First-principles data

crystal & space group & method & unit cell volume [Å³] & number of formula units Z \\
\hline
S$_{4}$Se$_{2}$Sn$_{2}$Zr & Cm, #8 & r2SCAN+D3(BJ) & 438.2 & 2 \\
Cu$_{4}$Pt & I4/m, #87 & r2SCAN+SOC & 123.2 & 2 \\